First-principles data

With r²SCAN, we obtain for PdPtSi (Pnma) a width of the hyperbolic region of 0.00 eV and an interband ε$_{2}$ averaged over 800–2500 nm of 30.

Calculations on orthorhombic Y$_{3}$IrAg$_{2}$ (Cmmm) with r²SCAN yield a bare plasma frequency ω$_{pl}$ of 4.21 eV, a root-mean-square Fermi velocity of 4.97 ×10⁵ m/s, an interconnect figure of merit ρλ of 14.6 ×10⁻¹⁶ Ω m², an ω$_{p}$,min of 3.95 eV, a largest principal plasma frequency of 4.48 eV and a resistivity–mean free path product along the best axis of 13.2 ×10⁻¹⁶ Ω m².

With HSE06, we obtain for a W dopant on a Hf site in amorphous Al$_{2}$HfO$_{5}$ (mean over sites) (remark: this method missed its lab check; a learned potential made the glass) a vertical trap level above the valence band edge for q = +2 → +1 of 3.79 eV, an E$_{CBM}$ − ε$_{vert}$(+2→+1) of 1.94 eV, a vertical trap level above the valence band edge for q = +1 → +2 of 1.43 eV, an E$_{CBM}$ − ε$_{vert}$(+1→+2) of 4.30 eV, a vertical trap level above the valence band edge for q = +1 → 0 of 4.78 eV and an E$_{CBM}$ − ε$_{vert}$(+1→0) of 0.95 eV.

With vdW-DF2, we obtain for cubic PdCuSn$_{2}$ (Fm$\bar{3}$m) a calculated VBM–CBM gap of 0.00 eV.

Calculations on orthorhombic AmCm$_{3}$V$_{4}$O$_{16}$ (C222) with r²SCAN yield a magnetic moment on the americium atom of -5.43 Bohr magnetons.

Calculations on orthorhombic RbTlHg$_{2}$Se$_{4}$ (I222) with r2SCAN+rVV10 yield a first-neighbor distance r(Hg–Se) of 2.48 Å, a first-neighbor distance r(Tl–Se) of 2.68 Å and a first-neighbor distance r(Rb–Se) of 3.57 Å.

With r²SCAN, we obtain for rhombohedral Ca$_{3}$As$_{2}$ (R$\bar{3}$c) a rigidity modulus of 18 GPa and an E-modulus of 48 GPa.

With r²SCAN, we obtain for tetragonal Ca$_{2}$Rh$_{5}$AgSi$_{2}$ (P4/mbm) an absorption cross section per unit volume of a small sphere in water from 400 to 700 nm of 21 μm²/μm³ and an absorption cross section per unit volume of a small sphere in water from 700 to 1350 nm of 5.8 μm²/μm³.

With r2SCAN+U ΔSCF, scaled to measurement, we obtain for orthorhombic La$_{3}$YO$_{6}$ (Ibca) an estimated position of the lowest-energy 4f–5d absorption of trivalent cerium of 2.30 eV.

With r2SCAN+SOC, we obtain for ZnCo2Ga (Fm-3m) a calculated VBM–CBM gap of 0.00 eV.

With r2SCAN+rVV10, we obtain for Cmc2$_{1}$ strontium bismuth tantalate (100) covered by Fm$\bar{3}$m cobalt(100) a closest atomic contact across the interface of 1.93 Å and an interface dipole potential of -1.32 eV.

Calculations on tetragonal Ti$_{3}$Nb$_{2}$ (I4/mmm) with r²SCAN yield a resistivity × MFP, worst axis of 16.7 ×10⁻¹⁶ Ω m².

With r2SCAN+D3(BJ), we obtain for monoclinic Pt$_{5}$PdS$_{12}$ (C2/m) (-0.8% uniaxial strain along [100]) a cell volume per atom of 19.0 Å^3/atom.

Calculations on NiAs-type ScTe with the RPA on formation and cohesion (on r2SCAN's orbitals) yield a RPA atomization energy per atom of 4.36 eV per atom and a ΔE$_{f}$^RPA of -1.29 eV per atom.

Calculations on a vacancy on the O sublattice in triclinic SrSc$_{2}$(SeO$_{3}$)$_{4}$ (P$\bar{1}$) (site 2i at 0.15 0.65 0.9) with HSE06 yield a (2+/+) charge transition level above the VBM of 2.03 eV, a (2+/+) charge transition level below the CBM of 3.60 eV, a (+/0) charge transition level above the VBM of 2.54 eV and a (+/0) charge transition level below the CBM of 3.09 eV.

With r2SCAN + SOC, we obtain for orthorhombic Sr$_{4}$Bi$_{2}$S (Cmce) (remark: The undoped crystal's own electrons and holes change the coefficient by 10 μV/K or more up to 10¹⁸ per cm³ at 900 K, and the second set's often at heavier doping and lower temperature too. Those values hang on the gap, and on giving electrons and holes the same relaxation time. r2SCAN usually makes a gap too narrow. HSE06 gives these bands a gap of 0.62 eV) a relaxation-time-normalized electrical conductivity of the undoped crystal parallel to the a axis at 600 K of 0.0034 ×10¹⁸ per Ω m s, a relaxation-time-normalized electrical conductivity of the undoped crystal parallel to the a axis at 900 K of 0.050 ×10¹⁸ per Ω m s, an undoped electrical conductivity over relaxation time along the b axis at 600 K of 0.0041 ×10¹⁸ per Ω m s, an undoped electrical conductivity over relaxation time along the b axis at 900 K of 0.058 ×10¹⁸ per Ω m s, a c-axis electrical conductivity per relaxation time σ/τ of the undoped material at 600 K of 0.0045 ×10¹⁸ per Ω m s and a c-axis electrical conductivity per relaxation time σ/τ of the undoped material at 900 K of 0.074 ×10¹⁸ per Ω m s.

With r2SCAN+U+rVV10, we obtain for triclinic TlMoBr$_{6}$ (P$\bar{1}$) an energy above the convex hull of 53 meV per atom, a crystal density of 5.53 g/cc and a ΔE$_{f}$ with SOC of -0.671 eV per atom.

Calculations on Ba4SrAu2O8 (I4/mmm) with r²SCAN yield a total magnetic moment per atom of 0.00 Bohr magnetons per atom.

Calculations on tetragonal La$_{2}$Sc$_{2}$Sn$_{2}$O (I4/mmm) with r²SCAN yield a real dielectric function ε$_{1}$(633 nm) of 2.7 and an imaginary part of the dielectric constant at a wavelength of 633 nm of 15.

With r²SCAN, we obtain for hexagonal MnPt$_{3}$ (P6$_{3}$/mmc) a compression modulus of 219 GPa.

Calculations on hexagonal GdNiIn (P$\bar{6}$2m) with r²SCAN yield an elastic constant C$_{11}$ of 134 GPa, an elastic constant C$_{12}$ of 59.8 GPa, an elastic constant C$_{13}$ of 77.8 GPa, an elastic constant C$_{33}$ of 110 GPa and an elastic constant C$_{44}$ of 57.7 GPa.

With r²SCAN, we obtain for orthorhombic MnFe$_{8}$Co$_{2}$Ni (Pmm2) (on the lattice of MnFe8Pt2Ni) a total magnetic moment per atom of 2.49 Bohr magnetons per atom.

With LDA, we obtain for tetragonal ordered ZnS$_{0.5}$Se$_{0.5}$ (P$\bar{4}$m2) (remark: without LO-TO splitting) a highest optical phonon frequency at Γ of 325 cm⁻¹.

Calculations on tetragonal ScTi$_{2}$Al$_{5}$(113) (P4/mmm) with PBEsol yield a work function of 4.09 eV.